DFT results

r²SCAN gives Gd7Ni2Te2 (Imm2) (remark: the magnetic order is undecided) a magnetic moment of 54.96 μB/formula unit.

r2SCAN+rVV10 gives BaPd2Zn3 (Cmcm) a net moment per formula unit of 0.00 μB.

r²SCAN gives LiUN2 (I4_1/amd) (remark: other calculations of this phase find no net moment) a net moment of 1.0 μB per formula unit.

r²SCAN predicts that α-BeO has a magnetic moment per formula unit of 0.00 μB.

WC gives Co2AlSi (Fm-3m) a net moment of 1.09 μB/formula unit.

r²SCAN predicts that Co2VAsO7 (Cm) has a net moment per formula unit of 0.00 μB.

r²SCAN gives Cu2MnSiS4 (I-42m) (remark: other calculations of this phase find no net moment) a net magnetic moment of 5.00 μB per formula unit.

GGA-PBE gives Ca3MgNi14 (R3m) a magnetic moment of 4.64 μB/formula unit.